Simulation summary

Ru₃Mn₅ (space group Pmmm, No. 47); r2SCAN; unscreened plasma energy of free electrons 3.75 eV; least unscreened plasma energy over polarisations 3.29 eV; sunlight absorbed by an opaque piece 40 %; daylight through a 10 nm film 21 %; width of hyperbolic range 0.00 eV; mean interband ε2 from 800 to 2500 nm 47
Mg5Ga5Sn (space group P-6m2); r2SCAN; unscreened plasma energy of free electrons 4.68 eV; least unscreened plasma energy over polarisations 4.04 eV; lowest plasmon 13.17 eV; plasmonic quality −ε1/ε2 at 633 nm 1.0; sunlight absorbed by an opaque piece 21 %; daylight through a 10 nm film 11 %